[r2SCAN+U] BaSr2Cu3O6 (space group P4/mmm): energy above the hull (EAH) = 121 meV/atom, density of states at the Fermi level = 0.45 per eV per atom, γ_band = 12.8 mJ/(mol K²), calculated density = 5.52 g/cm^3
[r2SCAN, harmonic, at constant volume] Pd2AuCd (space group P4/mmm): harmonic phonon specific heat C_ph at 298 K using the r2SCAN functional = 96.8 J/(mol K)
[DFT-r2SCAN] Ca3ScIn12 (space group P4/mmm): energy above the hull (EAH) = 29 meV/atom, cohesive energy per atom = 2.85 eV atom⁻¹, density of states at the Fermi level = 0.41 per eV per atom, γ_band = 15.4 mJ/(mol K²), calculated density = 6.45 g/cm^3
[PET-OMAD-S (machine-learned potential)] MoCrCa2O8 (space group I-4m2, No. 119): average linear thermal expansion coefficient at room temperature = 8.543 ppm/K, basal-plane linear expansion coefficient α_⊥ at room temperature = 0.664 ppm/K, linear thermal expansion coefficient parallel to the c axis at room temperature = 24.30 ppm/K, Grüneisen γ(300 K) = 0.857, Cp (300 K) = 227.4 J/(mol K), S(298.15 K) = 261.0 J/(mol K)
[PBEsol+DMFT] RuNi2AlC (space group P4/mmm): electronic specific heat coefficient = 6.420 mJ/(mol K²)
[DFT-r2SCAN] Mn3Mo3Si2 (space group R32, No. 155): energy above the hull (EAH) = 140 meV/atom, cohesive energy per atom = 4.65 eV atom⁻¹, density of states at the Fermi level = 0.56 per eV per atom, γ_band = 10.48 mJ/(mol K²), calculated density = 7.85 g/cm^3
[DFT-r2SCAN] Mg4Pt7Ge6 (space group Im-3m): energy above the hull (EAH) = 0.0 meV/atom, cohesive energy per atom = 4.78 eV atom⁻¹, density of states at the Fermi level = 0.24 per eV per atom, γ_band = 9.7 mJ/(mol K²), calculated density = 11.39 g/cm^3, heat of formation with spin-orbit effects included = -0.649 eV atom⁻¹
[DFT-r2SCAN] Y2Mg3Au9 (space group C222): energy above the hull (EAH) = 20 meV/atom, cohesive energy per atom = 3.83 eV atom⁻¹, density of states at the Fermi level = 0.39 per eV per atom, γ_band = 13.0 mJ/(mol K²), calculated density = 12.54 g/cm^3, heat of formation with spin-orbit effects included = -0.691 eV atom⁻¹
[r2SCAN+rVV10] melt-quenched amorphous 27.4Ga2O3-43MgO-20.7In2O3-8.9SnO2 (mol%) (remark: a learned potential made the glass): vibrational contribution to the entropy at room temperature = 2.35 k_B per atom, zero point energy E_ZP = 67.7 meV/atom
[PBEsol+DMFT] Ni2CuAl3 (space group P-3m1), on the lattice of Pd2CuAl3: electronic specific heat coefficient = 4.728 mJ/(mol K²)
[PBEsol+DMFT] MoZrS4 (space group Cm, No. 8): electronic specific heat coefficient = 11.574 mJ/(mol K²)
[PBEsol+DMFT at 600 K with a fixed double counting] NiAs-type titanium monoantimonide (TiSb): magnetic-ion contribution to the states at the poorer edge of the DMFT gap (0 if there is no gap or a wide band sets it) = 0.00 %, electronic heat capacity coefficient by DMFT = 6.76 mJ/(mol K²)
[DFT-r2SCAN] RhCa2SbO6 (space group P2_1/c, No. 14): heat capacity C_v at 50 K = 21 J/(mol K), heat capacity C_v at 100 K = 74 J/(mol K), heat capacity C_v at 200 K = 153 J/(mol K), heat capacity C_v at 298 K = 193 J/(mol K), heat capacity C_v at 600 K = 232 J/(mol K), heat capacity C_v at 1000 K = 243 J/(mol K)
[PBEsol+DMFT] TiPt2Se5Te (space group Cm), at 6 GPa: electronic specific heat coefficient = 2.709 mJ/(mol K²)
[r2SCAN+rVV10] SiNF (space group Pmn2_1, No. 31): heat capacity C_v at 50 K = 5.1 J/(mol K), heat capacity C_v at 100 K = 16.2 J/(mol K), heat capacity C_v at 200 K = 33.3 J/(mol K), heat capacity C_v at 298 K = 45.0 J/(mol K), heat capacity C_v at 600 K = 63.3 J/(mol K), heat capacity C_v at 1000 K = 70.2 J/(mol K)
[DFT-r2SCAN] trigonal potassium fluorogermanate (K2GeF6): heat capacity C_v at 50 K = 52.2 J/(mol K), heat capacity C_v at 100 K = 104.4 J/(mol K), heat capacity C_v at 200 K = 161.1 J/(mol K), heat capacity C_v at 298 K = 188.1 J/(mol K), heat capacity C_v at 600 K = 214.2 J/(mol K), heat capacity C_v at 1000 K = 220.5 J/(mol K)